Simulation summary

Within r2SCAN+rVV10, Rb4NpPu3S8 (R-3m) is found to have a cell volume V (hexagonal axes) of 1366 Å³ and a number of atoms in the cell of 48.

Within DFT (r2SCAN), SnGeSb2TeSe4 (Cm) is found to have a cell volume V of 522.6 Å³ and a number of atoms in the cell of 18.

ordered Ga0.75Al0.25As0.5Sb0.5 (Pmm2) was studied in LDA+SOC, where its cell volume V (8 atoms) equals 199.3 Å³.

Pb2SnSe3 (P-3m1) was studied in DFT (PBEsol), where its cell volume V (Z = 1) equals 165.9 Å³ and its volume per atom equals 27.65 Å³.

WMoS4 (P-6m2) was studied in PBE+D3(BJ), where its cell volume V equals 104.0 Å³ and its number of formula units Z equals 1.

Pb2Cd4Se3Te3 (P3m1) was studied in DFT-LDA, where its cell volume V equals 395.3 Å³, its number of formula units Z equals 1 and its volume per atom equals 32.95 Å³.

ScPSe3S (P-1) was studied in r2SCAN+rVV10, where its cell volume V equals 289.2 Å³ and its number of atoms in the cell equals 12.

MgGa (Cmmm) was studied in r2SCAN-L, where its cell volume V (Z = 4) equals 147.0 Å³.

SnSb2Te4 (R-3m) was studied in rev-vdW-DF2, where its cell volume V (hexagonal axes) equals 685.4 Å³ and its number of atoms in the cell equals 21.

half-Heusler MgPdSb was studied in PET-OMat-S (machine-learned potential), where its cell volume V (Z = 4) equals 256.7 Å³ and its volume per atom equals 21.39 Å³.

Within DFT (r2SCAN), strontium sulphate (I-42m) is found to have a cell volume V (Z = 2) of 171.4 Å³.

Within SevenNet-l3i5 (machine-learned potential), Y2Rh2In (Immm) is found to have a cell volume V of 216.4 Å³ and a number of formula units Z of 2.

dizinc stannate (Pbam) was studied in DFT (r2SCAN), where its cell volume V equals 162.5 Å³, its number of formula units Z equals 2 and its volume per atom equals 11.61 Å³.

ordered Hg0.5Zn0.5S (Pmn21) was studied in r2SCAN+SOC, where its cell volume V equals 179.0 Å³ and its number of atoms in the cell equals 8.

Hf2VRh9 (P-3m1) was studied in DFT (r2SCAN), where its cell volume V (12 atoms) equals 173.9 Å³.

Hg3SO6 (P3121) was studied in r2SCAN+D3(BJ), where its cell volume V equals 436.5 Å³, its number of formula units Z equals 3 and its volume per atom equals 14.55 Å³.

Within r2SCAN+rVV10, WMoO6 (Pc) is found to have a cell volume V of 202.4 Å³ and a number of formula units Z of 2.

CaLaAu2As2 (P-3m1) was studied in r2SCAN-L, where its cell volume V (Z = 1) equals 140.3 Å³.

Within DFT (r2SCAN), LaCo2Sb2 (P4/nmm) is found to have a cell volume V of 199.2 Å³ and a number of formula units Z of 2.

Cu2CoPbSe4 (I-42m) was studied in DFT (PBEsol), where its cell volume V equals 358.2 Å³, its number of atoms in the cell equals 16 and its volume per atom equals 22.39 Å³.

Within PBE0, CsErZnTe3 (Cmcm) is found to have a cell volume V (Z = 4) of 879.8 Å³.

Within DFT (r2SCAN), Ta2CdC (P63/mmc) is found to have a cell volume V (8 atoms) of 123.7 Å³.

Within MACE-MPA-0 (machine-learned potential), Y6In3O2 (I4/mmm) is found to have a cell volume V of 545.3 Å³ and a number of atoms in the cell of 22.

NaCaAt3 (P63/mmc) was studied in PET-MAD-S 1.6 (machine-learned potential), where its cell volume V (10 atoms) equals 480.9 Å³.

ordered In0.5Ga0.5P0.5As0.5 (P3m1) was studied in DFT (PBE), where its cell volume V (4 atoms) equals 100.4 Å³.

Within r2SCAN+U, Na3Cu7O5 (P-62c) is found to have a cell volume V (Z = 2) of 421.2 Å³.

RbPdU2S4 (Cmcm) was studied in DFT (r2SCAN), where its cell volume V (Z = 4) equals 783.4 Å³.

BeGeN2 (P3m1) was studied in r2SCAN+rVV10, where its cell volume V (4 atoms) equals 33.96 Å³ and its volume per atom equals 8.490 Å³.

VMoB2 (Amm2) was studied in DFT (r2SCAN), where its cell volume V equals 77.20 Å³ and its number of formula units Z equals 2.

CoMoF6 (R-3) was studied in DFT (PBEsol) (remark: not the ground state; doubtful), where its cell volume V (hexagonal axes) equals 331.2 Å³, its number of atoms in the cell equals 24 and its volume per atom equals 13.80 Å³.

Within SevenNet-0 (machine-learned potential), tetragonal strontium hafnium oxide (I4/mcm) is found to have a cell volume V of 278.5 Å³, a number of formula units Z of 4 and a volume per atom of 13.93 Å³.

Within DFT (r2SCAN), Ti6Bi2P (P-62m) is found to have a cell volume V of 164.1 Å³ and a number of formula units Z of 1.